Computed values

Task: estimate the HSE06 result for tetragonal AuSbO$_4$ in I-4, No. 82.
Answer: ΔH$_f$ -0.56 eV atom⁻¹

Task: estimate the r2SCAN result for cubic Sc$_2$Pd$_3$PtGa$_2$ in Pn-3m, No. 224.
Answer: ΔH$_f$ -0.93 eV atom⁻¹

Task: estimate the r2SCAN result for trigonal Zr$_8$Al$_4$C$_7$S$_5$ in P3m1, No. 156.
Answer: ΔH$_f$ -1.07 eV atom⁻¹

Task: estimate the r2SCAN+D3(BJ) result for a sheet of HfZrNbS6 in P312 (1 layer).
Answer: ΔH$_f$ -1.54 eV atom⁻¹